Bi2SnO5 in Cmc2_1
functional: SevenNet-0+D3(BJ) (machine-learned potential)
unit-cell volume (32 atoms): 502.0 Å³
volume per atom: 15.69 Å³

Br4I3Cl in Imm2
functional: rVV10
conventional cell volume (Z = 2): 554.7 Å³

CaLaGaSi in Amm2
functional: r²SCAN
conventional cell volume (8 atoms): 208.1 Å³
volume per atom: 26.01 Å³

Co2AsP in P2_1/m
functional: r²SCAN
unit-cell volume (8 atoms): 98.56 Å³

Hf2V2C3N in R-3m
functional: HISS
unit cell volume (hexagonal axes, 24 atoms): 246.7 Å³

Y2Mn3CoGa4 in P-4m2
functional: r²SCAN
remark: not the ground state
unit-cell volume (Z = 1): 179.3 Å³
volume per atom: 17.93 Å³

Cd5Se2Te3 in I-4m2
functional: PBE
unit cell volume: 671.2 Å³
number of atoms in the cell: 20

CrB-type CaSi in Cmcm
functional: PET-OMat-S (machine-learned potential)
volume of the conventional unit cell: 190.3 Å³
number of formula units Z: 4